Computed values

At the PBEsol+D3 level, Al3PAs2 (I-4m2) shows a unit-cell volume of 261.5 Å³, a number of formula units Z of 2 and a volume per atom of 21.79 Å³.

At the r²SCAN level, NaLi4TaO5 (C2/m) shows a unit-cell volume (22 atoms) of 227.9 Å³.

According to GGA-PBEsol, MnRh (Pm-3m) has a unit-cell volume of 26.93 Å³, a number of atoms in the cell of 2 and a volume per atom of 13.46 Å³.

At the LAK level, ZnSiP2 (zinc silicon diphosphide) (P-4m2) shows a unit-cell volume (4 atoms) of 77.56 Å³.

At the r2SCAN+rVV10 level, Mn3VS4 (R-3m) shows a unit-cell volume (hexagonal axes) of 401.3 Å³ and a number of formula units Z of 3.

According to r²SCAN, TiCu (Pmma) (remark: doubtful: it relaxed to a cell whose proportions differ from the given one's by over 8%) has a unit-cell volume of 57.02 Å³ and a number of atoms in the cell of 4.

At the MS-B86bl level, GdIr2Ga2 (I4/mmm) shows a unit-cell volume of 177.5 Å³, a number of atoms in the cell of 10 and a volume per atom of 17.75 Å³.

According to HSE, Tl2CdGeS4 (I-42m) has a unit-cell volume (Z = 2) of 410.1 Å³.

At the GGA-PBE level, Zn2SeTe (P3m1) shows a unit-cell volume of 106.2 Å³, a number of formula units Z of 1 and a volume per atom of 26.56 Å³.

At the r²SCAN level, Ir (iridium) (P63/mmc) shows a unit-cell volume (4 atoms) of 56.93 Å³ and a volume per atom of 14.23 Å³.

According to r2SCAN+D3(BJ), Li2InAlSe4 (I-4) has a unit-cell volume (16 atoms) of 386.8 Å³.

According to r²SCAN, GeSi2C3 (P63mc) has a unit-cell volume (12 atoms) of 130.2 Å³.

At the GGA-PBE level, Lu3S4 (I-43d) shows a unit-cell volume of 545.2 Å³, a number of formula units Z of 4 and a volume per atom of 19.47 Å³.

According to r²SCAN, Mg6ZnGa2 (P-62m) has a unit-cell volume (Z = 1) of 175.0 Å³ and a volume per atom of 19.44 Å³.

According to HSE, KNa2P (Pmmn) has a unit-cell volume (Z = 2) of 224.7 Å³ and a volume per atom of 28.08 Å³.

According to r2SCAN+D3(BJ), Ti2GeAsTe2 (P-4m2) has a unit-cell volume of 126.9 Å³ and a number of atoms in the cell of 6.